| Crystal | Symmetry | Method | Result |
|---|---|---|---|
| NaLaVO4 | P4/nmm | PBE+U | volume of the conventional unit cell 186.3 Å³; number of formula units Z 2 |
| Ti4Ag3 | I4/mmm, #139 | r2SCAN+rVV10 | volume of the conventional unit cell 236.4 Å³; number of atoms in the cell 14; volume per atom 16.89 Å³ |